DFT results

- Ni$_2$SnPb$_7$ [C2]: r²SCAN formation energy 0.09 eV/atom